Crystal & Space group & Theory & Remark & Result \\
\hline
CuCoSc2O5 & P3m1 & r2SCAN+U & - & conventional cell volume 105.6 Å³; number of formula units Z 1 \\
tetragonal NaLaZr$_2$O$_6$ & I$\bar{4}$2m & LDA & - & conventional cell volume 261.4 Å³; number of atoms in the cell 20; volume per atom 13.07 Å³ \\
tetragonal MgY$_2$ScAs & P4/mmm & SCAN+rVV10 & - & conventional cell volume 148.1 Å³; number of atoms in the cell 5 \\
rhombohedral HgZnSe$_2$ & R3m & MS-B86bl & - & conventional cell volume (hexagonal axes) 636.3 Å³; number of formula units Z 6; volume per atom 26.51 Å³ \\
orthorhombic Ba$_2$OI$_2$ & Ibam & r²SCAN & - & conventional cell volume (Z = 4) 730.2 Å³ \\
monoclinic Ta$_2$CoNiSi$_4$ & Pm & SevenNet-l3i5 (machine-learned potential) & - & conventional cell volume 107.5 Å³; number of atoms in the cell 8; volume per atom 13.44 Å³ \\
GaAlP2 & P-4m2 & r²SCAN & - & conventional cell volume 81.49 Å³; number of atoms in the cell 4 \\
rhombohedral InFeO$_3$ & R$\bar{3}$c & SevenNet-0 (machine-learned potential) & - & conventional cell volume (hexagonal axes) 351.1 Å³; number of atoms in the cell 30 \\
C15 NaAu$_2$ & - & PBEsol & - & conventional cell volume 474.1 Å³; number of formula units Z 8 \\
orthorhombic Fe$_6$Sn$_3$SiGe$_2$ & Immm & HSE06 & - & conventional cell volume (Z = 2) 309.0 Å³; volume per atom 12.87 Å³ \\
cubic Ni$_2$PbO$_4$ & Fd$\bar{3}$m & HISS & - & conventional cell volume (Z = 8) 642.5 Å³ \\
rhombohedral CdTi$_2$Si & R$\bar{3}$m & r²SCAN & - & conventional cell volume (hexagonal axes) 223.7 Å³; number of atoms in the cell 12 \\
rhombohedral GeSi$_7$ & R3m & r²SCAN & - & conventional cell volume (hexagonal axes, 24 atoms) 489.7 Å³ \\
C16H9F4IN4O & P-1 & r2SCAN+rVV10 & - & conventional cell volume 763.0 Å³; number of atoms in the cell 70; volume per atom 10.90 Å³ \\
ZrV2WN2 & P4mm & PBEsol & - & conventional cell volume 69.79 Å³; number of formula units Z 1 \\
Li2PtPdZn4 & R-3m & PBEsol & - & conventional cell volume (hexagonal axes, Z = 3) 318.1 Å³ \\
TaMoRu2Co2 & Imm2 & PET-OMat-S (machine-learned potential) & - & conventional cell volume (12 atoms) 165.8 Å³ \\
tetragonal Li$_2$LaSi$_2$ & P4/mmm & PBEsol & - & conventional cell volume (5 atoms) 98.82 Å³ \\
monoclinic Bi$_2$AlCrO$_6$ & Pc & r2SCAN+U & - & conventional cell volume 231.4 Å³; number of formula units Z 2 \\
hexagonal Li$_2$CuP & P6$_3$/mmc & HSE06 & - & conventional cell volume 108.3 Å³; number of formula units Z 2 \\
cubic MoRu$_2$Be & Fm$\bar{3}$m & PBE & - & conventional cell volume 211.5 Å³; number of formula units Z 4 \\
wurtzite HgTe & - & SevenNet-l3i5 (machine-learned potential) & - & conventional cell volume (4 atoms) 148.1 Å³; volume per atom 37.02 Å³ \\
triclinic MoWV$_2$O$_8$ & P1 & PET-OMat-S (machine-learned potential) & doubtful & conventional cell volume (12 atoms) 137.9 Å³ \\
orthorhombic BaAgZn$_3$ & Fmm2 & r²SCAN & - & conventional cell volume 451.0 Å³; number of formula units Z 4 \\
cubic Gd$_3$ZnO & Pm$\bar{3}$m & r²SCAN & - & conventional cell volume 110.2 Å³; number of atoms in the cell 5 \\
orthorhombic Nb$_8$Mo$_6$IrRu & Fmmm & PET-OMAD-S (machine-learned potential) & - & conventional cell volume (Z = 4) 1032 Å³ \\
orthorhombic InZnRhO$_4$ & Imma & r2SCAN+rVV10 & - & conventional cell volume (Z = 4) 328.3 Å³ \\
tetragonal TbNi2B2C & I4/mmm, tetragonal & MACE-MPA-0 (machine-learned potential) & - & conventional cell volume 131.1 Å³; number of formula units Z 2 \\
orthorhombic AgNbO$_3$ & Pbcm & optB88-vdW & - & conventional cell volume (Z = 8) 496.0 Å³ \\
Co5Ag2 & C2/m & MACE-MPA-0 (machine-learned potential) & - & conventional cell volume 184.1 Å³; number of formula units Z 2 \\
orthorhombic LiAlO$_2$ & Aem2 & r²SCAN & - & conventional cell volume 324.1 Å³; number of atoms in the cell 32 \\
monoclinic Hf$_2$BeSi & P2$_1$/m & r²SCAN & - & conventional cell volume (Z = 2) 129.6 Å³; volume per atom 16.20 Å³ \\